Computed values

[r2SCAN] Ba2GaSe3 (P2_1): net spin moment = 0.00 μB per atom
[r2SCAN] ZnBeS2 (R3m) (remark: without LO-TO splitting): highest phonon wavenumber at q = 0 (without LO–TO splitting) = 572 cm⁻¹
[r2SCAN] ordered CuI0.5Cl0.5 (I-42d): valence-band separation Ev1 − Ev2 = 0.00 eV
[r2SCAN] Ti4ZnInO2 (P-6m2): plasma frequency ωp = 2.81 eV, Fermi velocity vF (rms) = 2.52 ×10⁵ m/s, ρλ = 17.0 ×10⁻¹⁶ Ω m², lowest free-carrier plasma energy = 2.73 eV, maximum plasma frequency = 2.84 eV, ρλ product along the best axis = 16.2 ×10⁻¹⁶ Ω m²
[r2SCAN] Sc6CO5 (C2/m): bulk elastic modulus = 184 GPa
[r²SCAN+rVV10] Ag2CdCl4 (I-42m): per-atom electron population of the occupied Ag(4d) states = 9.9, centre of gravity of the occupied Ag 4d states with respect to the top of the valence band = -1.77 eV, per-atom electron population of the occupied Cd(4d) states = 10, centre of gravity of the occupied Cd 4d states with respect to the top of the valence band = -7.64 eV, per-atom electron population of the occupied Cl(3p) states = 5.6, centre of gravity of the occupied Cl 3p states with respect to the top of the valence band = -2.68 eV
[r²SCAN+U] Li5Ni4AlO10 (P1): convex hull distance ΔE_hull = 4 meV per atom, ρ_calc = 4.57 g/cm^3
[r2SCAN] TiSe2 (Fd-3m): Ti–Se nearest-neighbor distance = 2.56 angstrom
[r2SCAN] CrNi2Pt (I-4m2): maximum spin moment within an atomic sphere = 2.66 Bohr magnetons
[r²SCAN+rVV10] Ba5GeSb2 (Pnma): per-atom electron population of the occupied Sb(5s) states = 1.8, centre of gravity of the occupied Sb 5s states with respect to the top of the valence band = -7.97 eV, per-atom electron population of the occupied Sb(5p) states = 5.0, centre of gravity of the occupied Sb 5p states with respect to the top of the valence band = -1.19 eV
[HISS] TaCo4Al5 (P4/mmm), under biaxial strain of -0.5% in the (001) plane: V/N = 11.9 Å^3/atom
[r2SCAN] MoCrP (Pnma): calculated bandgap = 0.00 eV